Simulation summary

r²SCAN run on brownmillerite Sr2In2O5 finished: peak center of the strongest Raman line = 634 cm-1, percent area of the most intense Raman band = 51, Raman efficiency dS/dΩ of the most intense line = 220 ×10⁻⁹ per cm per sr, total Raman scattering efficiency = 440 ×10⁻⁹ per cm per sr, average electronic contribution to the dielectric constant = 3.86